Simulation summary

We ran evGW0@r2SCAN on KAu2PSe4 (space group I222, orthorhombic) (external pressure of 1.5 GPa) and found that its computed energy band gap is 1.96 eV.
We ran r²SCAN on cesium hexachlorotitanate (space group Fm-3m, cubic) and found that its wavenumber of the lowest-lying optical phonon at the Brillouin zone centre (negative if imaginary) is 53.14 cm-1, its average lattice thermal conductivity at 300 K is 0.604 W/(m·K) and its isotopically pure lattice thermal conductivity κ_pure at 300 K, averaged over x, y and z is 0.609 W/(m·K).
When C4H14Cl2N2Pd (space group P21/c) is calculated with r2SCAN + spin-orbit coupling, the SOC-induced valence-band spin splitting is 0.00 meV, the k-linear spin-splitting coefficient of the valence band is 0.00 eV Å, the spin-orbit-induced spin splitting in the conduction band is 0.00 meV and the coefficient α of the linear-in-k spin splitting in the conduction band is 0.00 eV Å.
When ordered Sc3As2Se0.5S0.5 (space group C2, monoclinic) is calculated with GGA-PBEsol, the volume is 19.4 Å³/atom.
We ran r2SCAN+rVV10 shifted to the HSE06 gap on Cd2GeSe4 (space group I-4) and found that its refractive index at 589 nm (E ⊥ c) is 2.98 and its refractive index nc at 589 nm is 3.04.
We ran r2SCAN+rVV10 with HSE06 band edges on cubic SnF3(111) on ilmenite-type CaSnO3(01-12) and found that its hole barrier from the film into the substrate is 0.79 eV and its electron barrier from the substrate into the film is -0.05 eV.
When V2MoSe2S4 (space group P3m1, trigonal) is calculated with HSE, the computed energy band gap is 0.00 eV.
When Sn-119 Mossbauer data on Y3PdSn2 (space group Pnma, orthorhombic) is calculated with r²SCAN, the ⟨δ⟩ relative to CaSnO3 or SnO2 is 1.73 mm/s.
We ran r2SCAN+rVV10 on a SiC(110) [F-43m]/cubic SiGe(110) junction and found that its work of separation per unit area is 2.90 J m⁻², its shortest film–substrate distance is 1.88 Å and its dipole potential step across the interface is -0.0551 eV.
We ran r²SCAN on KNbS2 (space group P63/mmc, hexagonal) (calculated at 600 K) and found that its v_median of heat carriers along the axis of largest κ is 2.3 km s⁻¹ and its median τph (heat carriers, highest-κ direction) is 6.3 ps.
When La4TaN5 (space group I4) is calculated with r²SCAN, the net magnetic moment μ is 0.00 Bohr magnetons per atom.
We ran r²SCAN on the (111) surface of ZrRu3C (space group Pm-3m) (ending in C over ZrRu3) and found that its work function is 4.88 eV.
When Pd2Zn3Al (space group C2/c, monoclinic) is calculated with r²SCAN, the DOS at EF is 0.23 per eV per atom.
We ran r²SCAN on BaCu6Ga6 (space group P4/mbm, tetragonal) and found that its volume is 16.1 Å³/atom.
When the N–F complex (N_O–F_i) in monoclinic zirconia (space group P21/c, monoclinic) is calculated with r²SCAN (remark: N_O–F_i can rearrange into a lower defect; F_i can rearrange into a lower defect), the association energy (positive if bound) for (N_O–F_i)′′ from N_O′ + F_i′ is -0.10 eV.
We ran r²SCAN on Li2Al(CO3)(PO4) (space group P21/m, monoclinic) and found that its n-type DOS effective mass is 16 m₀, its effective density of states in the conduction band at 300 K is 1.6e+21 cm⁻³, its splitting between the lowest and second-lowest conduction bands is 0.00 eV, its hole eff. mass is 5.5 m₀, its mdh* is 7.7 m₀ and its effective density of states for holes at T = 300 K is 5.4e+20 cm⁻³.
When Si–C glass (6 at.% Si and 94 at.% C, 2.103 g/cc) is calculated with r2SCAN+rVV10 (remark: a learned potential made the glass; this method failed its lab check; its conductivities tend to be low), the thermal conductivity (Allen-Feldman, 100 K) is 0.414 W/(m·K), the thermal conductivity (Allen-Feldman, 150 K) is 0.726 W/(m·K), the thermal conductivity (Allen-Feldman, 200 K) is 1.02 W/(m·K), the thermal conductivity (Allen-Feldman, 250 K) is 1.27 W/(m·K), the thermal conductivity (Allen-Feldman, 400 K) is 1.78 W/(m·K) and the thermal conductivity (Allen-Feldman, 500 K) is 1.98 W/(m·K).
We ran HSE on Na3NdBi2S6 (space group C2/m) (remark: 4f levels left out) and found that its computed Eg^dir is 3.06 eV.
When a neutral Ge-site vacancy (VGe) (site 3 of 3) in Ge3Si6C (space group Imm2, orthorhombic) (50-atom supercell, referenced to the pure elements) is calculated with HSE (remark: doubtful: it includes the strain energy of another functional's geometry), the defect formation energy is 2.34 eV.
When Ta5Ge3B (space group P63/mcm, hexagonal) is calculated with r²SCAN, the C_abs/V of a small sphere in water (400–700 nm) is 13 μm²/μm³ and the C_abs/V of a small sphere in water (700–1350 nm) is 4.6 μm²/μm³.
When a Sn5O6(100) slab (space group C2/c, monoclinic) is calculated with r²SCAN, the surface energy per unit area is 0.07 J m⁻².
We ran HSE06 + spin-orbit coupling on hole carriers in BaAgBiSe3 (space group P21/m, monoclinic) and found that its Seebeck coefficient α for a doping density of 1e+18/cm³ at 600 K is 648 μV K⁻¹, its Seebeck coefficient α for a doping density of 1e+19/cm³ at 600 K is 450 μV K⁻¹, its Seebeck coefficient α for a doping density of 1e+20/cm³ at 600 K is 251 μV K⁻¹ and its Seebeck coefficient α for a doping density of 1e+21/cm³ at 600 K is 58 μV K⁻¹.
We ran r²SCAN on InScO3 (space group R3m) and found that its formation enthalpy is -2.78 eV per atom.
We ran r²SCAN on La2PdAl7 (space group I41md, tetragonal) and found that its spectral width of the hyperbolic regime is 0.00 eV and its average imaginary part of the interband relative permittivity (800–2500 nm) is 45.